Computed values

Calculations on BiZr31O64 in I-4m2 with DFT-r2SCAN yield a net moment of 0.00 μB/formula unit.